{"formula": "amorphous AlHfO (atomic ratio Al:Hf:O = 25:12.5:62.5)", "case": "calcium atom occupying an aluminum site, mean value for the sites sampled", "xc": "r²SCAN", "remark": "the same calculation in HSE06 failed its lab check; a learned potential made the glass", "transition level above valence band (0/-1) [eV]": 0.36}
{"formula": "Ba2AlO4", "sg": "I4/mmm", "xc": "HSE", "volume [Å³/atom]": 15}
{"formula": "Mg3Pd2Zn4", "sg": "C2/m", "xc": "r²SCAN", "shear modulus [GPa]": 39.6, "Young's modulus [GPa]": 102, "Poisson ratio": 0.29, "density [g/cm³]": 6.24, "hydrostatic bulk modulus [GPa]": 78.3, "universal anisotropy index": 0.41}
{"formula": "InGa5Al", "sg": "P4/mmm", "xc": "r²SCAN", "bulk modulus [GPa]": 53}
{"formula": "amorphous LaZrYTaOx (La:Zr:Y:Ta = 31:31:20:18)", "xc": "r²SCAN+rVV10", "remark": "a learned potential made the glass", "harmonic heat capacity (500 K) [J/(g K)]": 0.426, "harmonic heat capacity (600 K) [J/(g K)]": 0.438}
{"formula": "GaTaSe2", "sg": "P-6m2", "xc": "r²SCAN", "states at the Fermi level [per eV per atom]": 0.38}
{"formula": "Eu2Mo3O10(SeO3)2·H2O", "sg": "P21/m", "xc": "r²SCAN", "formation energy [eV/atom]": -1.9}
{"formula": "wurtzite GaN", "case": "scandium atom occupying a gallium lattice site", "xc": "HSE", "remark": "shallow levels aren't counted", "only stable charge [e]": 0}